Calculated properties

1. BaAl2GeS6 (P1, #1): DFT-r2SCAN stiffness coefficient c24 4.4 GPa, stiffness coefficient c25 2.2 GPa, stiffness coefficient c26 -8.9 GPa, stiffness coefficient c34 -3.3 GPa, stiffness coefficient c35 6.0 GPa, stiffness coefficient c36 1.7 GPa
2. Ba2MgBi2 (Cmc21, #36): r2SCAN+rVV10 and r2SCAN stiffness coefficient c44 13.3 GPa, stiffness coefficient c55 23.5 GPa, stiffness coefficient c66 25.8 GPa
3. YSiF7 (P21, #4): DFT-r2SCAN stiffness coefficient c11 140 GPa, stiffness coefficient c12 71.4 GPa, stiffness coefficient c13 56.4 GPa, stiffness coefficient c22 89.3 GPa, stiffness coefficient c23 24.6 GPa, stiffness coefficient c33 178 GPa
4. Ni4Rh3 (C2/m): DFT-r2SCAN stiffness coefficient c44 149 GPa, stiffness coefficient c55 92.5 GPa, stiffness coefficient c66 143 GPa, stiffness coefficient c15 -35.9 GPa, stiffness coefficient c25 0.5 GPa, stiffness coefficient c35 25.1 GPa
5. BaNiGa (P213, #198): DFT-r2SCAN stiffness coefficient c11 67.3 GPa, stiffness coefficient c12 41.2 GPa, stiffness coefficient c44 12.2 GPa
6. MnPt3 (P63/mmc, #194): DFT-r2SCAN stiffness coefficient c11 339 GPa, stiffness coefficient c12 167 GPa, stiffness coefficient c13 154 GPa, stiffness coefficient c33 347 GPa, stiffness coefficient c44 53.8 GPa
7. alpha-P4S4 (C2/c, #15): r2SCAN+rVV10 stiffness coefficient c46 -0.8 GPa
8. MoIr2Zn2 (Cmmm, #65): DFT-r2SCAN (remark: elastically unstable) stiffness coefficient c11 397 GPa, stiffness coefficient c12 129 GPa, stiffness coefficient c13 72.4 GPa, stiffness coefficient c22 245 GPa, stiffness coefficient c23 117 GPa, stiffness coefficient c33 361 GPa